r2SCAN+rVV10 run on vanadium(IV) telluride (C2/m) finished: ratio of the second-greatest to the greatest of the three principal plasma energies = 0.87, share of sunlight that a flat surface absorbs = 55 %, transmittance of daylight through a film 10 nm thick = 33 %, plasmonic quality −ε1/ε2 at 633 nm = 0.00, reflectance at 633 nm = 44 %, contrast of the reflectance between polarisations at 633 nm = 13 points